First-principles data

Calculations on SiGe [P-6m2] with PET-OMAD-S (machine-learned potential) yield an entropy S at T = 298.15 K of 53.06 J/(mol K).

With PBEsol+DMFT, we obtain for B11 TiAu [P4/nmm] an electronic specific heat coefficient of 2.928 mJ/(mol K²).

Calculations on hexagonal Zr6FeIn2 intermetallic [P-62m] with DFT-r2SCAN yield a ΔE_hull of 53 meV atom⁻¹, a cohesive energy of the solid of 5.08 eV atom⁻¹, a density of states at the Fermi energy of 0.78 per eV per atom, a bare Sommerfeld coefficient of 16.56 mJ/(mol K²) and a mass density of 7.08 g/cc.

Calculations on tetragonal Ti5PtZn4 intermetallic [P4/mmm] with DFT-r2SCAN yield a ΔE_hull of 88 meV atom⁻¹, a cohesive energy of the solid of 3.86 eV atom⁻¹, a density of states at the Fermi energy of 0.48 per eV per atom, a bare Sommerfeld coefficient of 11.3 mJ/(mol K²), a mass density of 7.51 g/cc and a formation energy per atom including spin-orbit coupling of -0.363 eV atom⁻¹.

Calculations on Ba2SrPt [Pnna] with DFT-r2SCAN yield a ΔE_hull of 0.0 meV atom⁻¹, a cohesive energy of the solid of 3.47 eV atom⁻¹, a density of states at the Fermi energy of 0.42 per eV per atom, a bare Sommerfeld coefficient of 3.96 mJ/(mol K²), a mass density of 4.77 g/cc and a formation energy per atom including spin-orbit coupling of -0.548 eV atom⁻¹.

Calculations on orthorhombic HfTaNi4Si4 (hafnium tantalum nickel silicide) [Cmmm] (at a pressure of 10 GPa) with PBEsol+DMFT yield an electronic specific heat coefficient of 10.37 mJ/(mol K²).

With PBEsol+DMFT, we obtain for TiCo5 [P-62m] an electronic specific heat coefficient of 54.264 mJ/(mol K²).

Calculations on tetragonal LaPdPb2Si (lanthanum palladium lead silicide) [I4mm] with PBEsol+DMFT yield an electronic specific heat coefficient of 3.675 mJ/(mol K²).

Calculations on monoclinic KTlBi intermetallic [C2/m] with r2SCAN+rVV10 yield a ΔE_hull of 0.0 meV atom⁻¹, a cohesive energy of the solid of 2.27 eV atom⁻¹, a density of states at the Fermi energy of 0.40 per eV per atom, a bare Sommerfeld coefficient of 2.85 mJ/(mol K²), a mass density of 7.08 g/cc and a formation energy per atom including spin-orbit coupling of -0.349 eV atom⁻¹.

When TiCl2 (P-3m1) is measured, the standard entropy is 87.4 J/(mol K) (298 K). With r2SCAN+U+rVV10, we obtain for CdI2-type titanium dichloride (TiCl2) a S_vib at 50 K of 8.4 J/(mol K), a S_vib at 100 K of 28.2 J/(mol K), a S_vib at 200 K of 65.4 J/(mol K), a S_vib at 298 K of 91.8 J/(mol K), a S_vib at 600 K of 141.9 J/(mol K) and a S_vib at 1000 K of 179.7 J/(mol K).

With PBEsol+DMFT, we obtain for hexagonal CsNbCl3 (cesium niobium chloride) [P63/mmc] an electronic specific heat coefficient of 6.460 mJ/(mol K²).

With PBEsol+DMFT, we obtain for PtCu2Ni4 [P-1] an electronic specific heat coefficient of 71.82 mJ/(mol K²).

Calculations on B2 ruthenium monosilicide (RuSi) with DFT-r2SCAN yield a heat capacity per unit mass at room temperature of 0.348 kJ/(kg K) and an electronic heat capacity of 0.2 J/(mol K).

With r2SCAN+U, we obtain for monoclinic sodium iron(III) sulfate (NaFe(SO4)2) [C2/m] a S_vib at 50 K of 18 J/(mol K), a S_vib at 100 K of 62 J/(mol K), a S_vib at 200 K of 148 J/(mol K), a S_vib at 298 K of 218 J/(mol K), a S_vib at 600 K of 378 J/(mol K) and a S_vib at 1000 K of 516 J/(mol K).

With PBEsol+DMFT, we obtain for RuCu2 [Cmcm] an electronic specific heat coefficient of 9.615 mJ/(mol K²).

Calculations on trigonal BaGa2H2 (barium gallium hydride) [P-3m1] with DFT-r2SCAN yield a S_vib at 50 K of 16.5 J/(mol K), a S_vib at 100 K of 48.0 J/(mol K), a S_vib at 200 K of 93.5 J/(mol K), a S_vib at 298 K of 125.0 J/(mol K), a S_vib at 600 K of 192.0 J/(mol K) and a S_vib at 1000 K of 249.0 J/(mol K).

With DFT-r2SCAN, we obtain for tetragonal Sc4Mg5Ag intermetallic [P4/mmm] a ΔE_hull of 21 meV atom⁻¹, a cohesive energy of the solid of 2.82 eV atom⁻¹, a density of states at the Fermi energy of 0.79 per eV per atom, a bare Sommerfeld coefficient of 18.5 mJ/(mol K²) and a mass density of 3.06 g/cc.

With r2SCAN+rVV10, harmonic, at constant volume, we obtain for tetragonal AgHg2GaTe4 (silver mercury gallium telluride) [I-42m] a r²SCAN-calculated harmonic lattice heat capacity Cv at 298 K of 194.4 J/(mol K).

With DFT-r2SCAN, we obtain for Ca2NiZn3Ga4 [P-4m2] a ΔE_hull of 69 meV atom⁻¹, a cohesive energy of the solid of 2.84 eV atom⁻¹, a density of states at the Fermi energy of 0.41 per eV per atom, a bare Sommerfeld coefficient of 9.7 mJ/(mol K²) and a mass density of 5.60 g/cc.

With PBEsol+DMFT, we obtain for tetragonal TiRu2Ni intermetallic [P4/mmm] an electronic specific heat coefficient of 12.040 mJ/(mol K²).

With DFT-r2SCAN, we obtain for orthorhombic HfRuGe2 (hafnium ruthenium germanide) [Pbam] a ΔE_hull of 35 meV atom⁻¹, a cohesive energy of the solid of 5.68 eV atom⁻¹, a density of states at the Fermi energy of 0.36 per eV per atom, a bare Sommerfeld coefficient of 3.44 mJ/(mol K²), a mass density of 10.95 g/cc and a formation energy per atom including spin-orbit coupling of -0.575 eV atom⁻¹.

With DFT-r2SCAN, we obtain for HfTiMnRh [P4mm] a ΔE_hull of 31 meV atom⁻¹, a cohesive energy of the solid of 5.46 eV atom⁻¹, a density of states at the Fermi energy of 0.19 per eV per atom, a bare Sommerfeld coefficient of 1.76 mJ/(mol K²), a mass density of 10.61 g/cc and a formation energy per atom including spin-orbit coupling of -0.540 eV atom⁻¹.

With DFT-r2SCAN, we obtain for orthorhombic Ba3Sr2Mg intermetallic [Cmmm] a ΔE_hull of 43 meV atom⁻¹, a cohesive energy of the solid of 1.90 eV atom⁻¹, a density of states at the Fermi energy of 0.91 per eV per atom, a bare Sommerfeld coefficient of 12.84 mJ/(mol K²) and a mass density of 3.09 g/cc.

With r2SCAN+U, we obtain for Na5V3F12 [P-62m] a ΔE_hull of 13 meV atom⁻¹, a density of states at the Fermi energy of 0.29 per eV per atom, a bare Sommerfeld coefficient of 13.8 mJ/(mol K²) and a mass density of 3.36 g/cc.

As measured, Al2Cu (I4/mcm) has a linear thermal expansion coefficient of 16.1 10⁻⁶/K and a heat capacity of 73.56 J/(mol K) (290 to 373 K, mean over 17-100 C). Calculations on khatyrkite (Al2Cu) with PET-OMAD-S (machine-learned potential) yield a mean linear thermal expansivity at room temperature of 17.74 ×10⁻⁶ K⁻¹, a heat-capacity-weighted average of the mode Grüneisen parameters at room temperature of 2.040, a heat capacity Cp at room temperature of 71.31 J/(mol K) and an entropy S at T = 298.15 K of 87.21 J/(mol K).

Calculations on monoclinic Sc3ZrIn intermetallic [C2/m] with DFT-r2SCAN yield a ΔE_hull of 75 meV atom⁻¹, a cohesive energy of the solid of 4.27 eV atom⁻¹, a density of states at the Fermi energy of 0.79 per eV per atom, a bare Sommerfeld coefficient of 9.30 mJ/(mol K²) and a mass density of 4.80 g/cc.

With PET-OMAD-S (machine-learned potential), we obtain for Ba3BiO [Pm-3m] a lowest zone-centre optic mode frequency (negative when imaginary) of 59.36 1/cm, a mean linear thermal expansivity at room temperature of 19.73 ×10⁻⁶ K⁻¹, a heat-capacity-weighted average of the mode Grüneisen parameters at room temperature of 1.767, a heat capacity Cp at room temperature of 124.90 J/(mol K) and an entropy S at T = 298.15 K of 240.80 J/(mol K).

With DFT-r2SCAN, we obtain for NaCa4AgSn2 [R-3m] a ΔE_hull of 4 meV atom⁻¹, a cohesive energy of the solid of 2.94 eV atom⁻¹, a density of states at the Fermi energy of 0.13 per eV per atom, a bare Sommerfeld coefficient of 2.48 mJ/(mol K²), a mass density of 3.91 g/cc and a formation energy per atom including spin-orbit coupling of -0.587 eV atom⁻¹.

Calculations on tetragonal NbZn intermetallic [P4/mmm] with PBEsol+DMFT yield an electronic specific heat coefficient of 2.600 mJ/(mol K²).

With r2SCAN+rVV10, we obtain for trigonal LiCr2TiSe6 (lithium chromium titanium selenide) [P-3m1] a ΔE_hull of 22 meV atom⁻¹, a cohesive energy of the solid of 4.05 eV atom⁻¹, a density of states at the Fermi energy of 0.30 per eV per atom, a bare Sommerfeld coefficient of 7.0 mJ/(mol K²) and a mass density of 5.26 g/cc.

Calculations on AuNi3 [Pm-3m] (on the lattice of AuCu3) with PBEsol+DMFT yield an electronic specific heat coefficient of 103.36 mJ/(mol K²).

With r2SCAN+rVV10, we obtain for ZrTeS2 [P21/m] a Cv (T = 50 K) of 24.4 J/(mol K), a Cv (T = 100 K) of 55.2 J/(mol K), a Cv (T = 200 K) of 83.2 J/(mol K), a Cv (T = 298 K) of 91.6 J/(mol K), a Cv (T = 600 K) of 97.6 J/(mol K) and a Cv (T = 1000 K) of 98.8 J/(mol K).